| formula | space group | system | method | remark | tellurium release energy referenced to solid Te [eV per Te atom] |
|---|---|---|---|---|---|
| monoclinic MoTeS | P2₁/m, monoclinic | species: Te, start: crystal | r2SCAN+D4 | the crystal is unstable | 0.19 |